DFT (r2SCAN) predicts that Y3Ru2Ga9 (Immm) has a lightness in the CIE L*a*b* color space of 79, a CIE 1976 a* coordinate of -1, a CIELAB b* of 2 and a CIELAB chroma of 2.

DFT (r2SCAN) gives NpZn3P3 (P6_3/mmc) a lightness in the CIE L*a*b* color space of 66, a CIE 1976 a* coordinate of 0.00, a CIELAB b* of -6 and a CIELAB chroma of 6.